First-principles data

Formula & Symmetry & Method & Remark & Result \\
\hline
SiO2 & I4/mmm & DFT (PBEsol) & - & volume of the unit cell 430.0 Å³; number of formula units Z 8 \\
monoclinic BaBiO$_3$ & C2/m & DFT (PBE) & - & volume of the unit cell 341.4 Å³; number of formula units Z 4 \\
Cs$_3$NaMo$_2$O$_8$ & P-3m1 & r2SCAN meta-GGA & - & volume of the unit cell 286.4 Å³; number of formula units Z 1; volume per atom 20.46 Å³ \\
SrLaInSeS3 & Pnma & r²SCAN+rVV10 & - & volume of the unit cell 693.3 Å³; number of atoms in the cell 28 \\
Ge$_3$SiC$_2$ & Cm & GFN1-xTB (tight binding) & - & volume of the unit cell (12 atoms) 190.8 Å³ \\
Mn$_2$Fe & C2/c & PET-OMat-S (machine-learned potential) & - & volume of the unit cell (Z = 4) 126.9 Å³ \\
R8 Si & R-3 & EDIP (force field) & doubtful: it relaxed to a cell whose proportions differ from the given one's by over 8% & volume of the unit cell (hexagonal axes) 444.1 Å³; number of atoms in the cell 24 \\
ZnMnTe2 & R3m & r²SCAN+rVV10 & - & volume of the unit cell (hexagonal axes) 353.9 Å³; number of formula units Z 3 \\
Ca$_2$MgO$_3$ & P-3m1 & MACE-MPA-0 (machine-learned potential) & - & volume of the unit cell (Z = 1) 75.44 Å³ \\
CdMgSSe & P-4m2 & AM05 & - & volume of the unit cell 204.6 Å³; number of atoms in the cell 8 \\
WSnS$_4$ & P-6m2 & vdW-DF-cx & - & volume of the unit cell 117.8 Å³; number of formula units Z 1; volume per atom 19.64 Å³ \\
Sr2AgAuBi2 & P-6m2 & DFT (PBE) & - & volume of the unit cell (Z = 1) 185.3 Å³ \\
PmSnSbO$_6$ & P-31c & r2SCAN meta-GGA & - & volume of the unit cell (18 atoms) 247.3 Å³; volume per atom 13.74 Å³ \\
Cs4La3CeS8 & R-3m & r²SCAN+rVV10 & - & volume of the unit cell (hexagonal axes) 1541 Å³; number of formula units Z 3 \\
Ca3Ni8Cu & R3m & r2SCAN meta-GGA & - & volume of the unit cell (hexagonal axes, Z = 3) 507.2 Å³; volume per atom 14.09 Å³ \\
Sc$_4$AsTe$_2$Se & P2/m & r2SCAN meta-GGA & - & volume of the unit cell (Z = 1) 183.3 Å³ \\